DFT results

Task: estimate the PBEsol result for Pd₃La₃CdLi₂ in Amm2.
Answer: unit cell volume 398.0 Å³ and number of atoms in the cell 18

Task: estimate the r2SCAN result for Tl₂RaGePo₄ in P4̄2₁c.
Answer: unit cell volume 619.7 Å³ and number of atoms in the cell 16

Q: What does CHGNet 0.3.0 (machine-learned potential) give for RuCo2Ni3Al6 in P2/m?
A: The unit cell volume (Z = 1) is 146.2 Å³.

Q: What does r2SCAN give for silicon carbide in P6₃/mmc?
A: The unit cell volume is 33.22 Å³ and the number of atoms in the cell is 4.